Simulation summary

compound & symmetry & functional & result \\
\hline
Al$_{5}$NiHf & No. 123 & DFT (r2SCAN) & elastic tensor component C$_{11}$ 238 GPa; elastic tensor component C$_{12}$ 40.1 GPa; elastic tensor component C$_{13}$ 73.4 GPa; elastic tensor component C$_{33}$ 227 GPa; elastic tensor component C$_{44}$ 59.5 GPa; elastic tensor component C$_{66}$ 74.9 GPa \\
CaIrGaAl & C2/m & DFT (r2SCAN) & elastic tensor component C$_{44}$ 65.3 GPa; elastic tensor component C$_{55}$ 36.1 GPa; elastic tensor component C$_{66}$ 29.6 GPa; elastic tensor component C$_{15}$ -1.5 GPa; elastic tensor component C$_{25}$ 5.9 GPa; elastic tensor component C$_{35}$ 0.1 GPa \\
Ba4Pt3Ag & Pmm2 & DFT (r2SCAN) & elastic tensor component C$_{44}$ 17.7 GPa; elastic tensor component C$_{55}$ 14.6 GPa; elastic tensor component C$_{66}$ 21.8 GPa \\
Ta$_{6}$C$_{5}$ & No. 12 & DFT (r2SCAN) & elastic tensor component C$_{46}$ 34.8 GPa \\
C20H28MgNa2O26 & C2/m & r²SCAN+rVV10 & elastic tensor component C$_{44}$ 11.6 GPa; elastic tensor component C$_{55}$ 11.2 GPa; elastic tensor component C$_{66}$ 2.6 GPa; elastic tensor component C$_{15}$ -1.3 GPa; elastic tensor component C$_{25}$ -4.2 GPa; elastic tensor component C$_{35}$ 10.4 GPa \\
RbEuO2 & R-3m & DFT (r2SCAN) & elastic tensor component C$_{11}$ 168 GPa; elastic tensor component C$_{12}$ 53.4 GPa; elastic tensor component C$_{13}$ 35.5 GPa; elastic tensor component C$_{33}$ 129 GPa; elastic tensor component C$_{44}$ 28.4 GPa; elastic tensor component C$_{14}$ 2.2 GPa \\
Ga$_{2}$CuTe$_{4}$ & No. 121 & r²SCAN+rVV10 & elastic tensor component C$_{11}$ 55.0 GPa; elastic tensor component C$_{12}$ 35.7 GPa; elastic tensor component C$_{13}$ 29.1 GPa; elastic tensor component C$_{33}$ 53.6 GPa; elastic tensor component C$_{44}$ 24.2 GPa; elastic tensor component C$_{66}$ 19.1 GPa \\
Al$_{3}$TaTi$_{2}$ & No. 65 & DFT (r2SCAN) & elastic tensor component C$_{44}$ 132 GPa; elastic tensor component C$_{55}$ 130 GPa; elastic tensor component C$_{66}$ 112 GPa \\